Compound, Symmetry, Functional, ΔE_ads(OH) at the RPBE level [eV], ΔE_Cl (RPBE) [eV], RPBE adsorption energy of Cl relative to that of OH [eV]
Mg4AgPb3(104) surface, "P4/mmm, #123", RPBE, -1.07, -1.41, -0.34